According to PET-OMat-S (machine-learned potential), InFe6Si in P-6m2, No. 187 has a unit cell volume (Z = 1) of 100.9 Å³.

At the PET-OMAD-S (machine-learned potential) level, Ru2CaP2 in I4/mmm, No. 139 shows a cell volume (10 atoms) of 156.2 Å³ and a volume per atom of 15.62 Å³.

According to r2SCAN, CoV in Pm-3m has a volume of the conventional unit cell (2 atoms) of 24.10 Å³.

At the PET-OMAD-S (machine-learned potential) level, Al8Ga2V in P-1, No. 2 shows a unit cell volume of 172.5 Å³, a number of atoms in the cell of 11 and a volume per atom of 15.68 Å³.

At the PBE level, Cu4SeSO10 in Cm, No. 8 shows a unit cell volume of 417.1 Å³, a number of formula units Z of 2 and a volume per atom of 13.04 Å³.

According to r2SCAN, Cu9Be5AuSi5S20 in I-4 has a conventional cell volume (80 atoms) of 1342 Å³ and a volume per atom of 16.77 Å³.

At the PBE level, cryolite (AlNa3F6) shows a unit cell volume of 246.2 Å³ and a number of formula units Z of 2.

At the r2SCAN level, gamma-WAg2O4 in Fd-3m, No. 227 shows a cell volume (Z = 8) of 816.5 Å³.

At the PBE+D3(BJ) level, SnF4 in I4/mmm, No. 139 shows a unit cell volume (Z = 2) of 139.2 Å³.

According to PBEsol, Sn2Zn2As3Sb in C2, No. 5 has a unit-cell volume of 422.9 Å³ and a number of formula units Z of 2.

At the AM05 level, AlGaV2O8 in Cm shows a unit cell volume of 265.5 Å³ and a number of formula units Z of 2.

According to r2SCAN, Zn2Ni6C in Fm-3m, No. 225 has a cell volume V of 377.3 Å³ and a number of atoms in the cell of 36.